| Compound | Space group | Case | Theory | Remark | Calculated Eg [eV] |
|---|---|---|---|---|---|
| Sc2PtPdGa2 | P-6m2 | on the lattice of Ti2PtPdGa2 | r2SCAN | - | 0.00 |
| Cu6Dy4S9 | P-3m1 | - | DD-RSH-CAM | 4f levels left out | 2.60 |
| MoMgN2 | P6_3/mmc | uniaxial strain ∥ [11-20]: +1.6%, transverse dimensions constant | BLYP | - | 0.65 |
| 9R perovskite BaSiO3 | - | biaxially strained by +1.5% in the (0001) plane | HSE06 | - | 4.98 |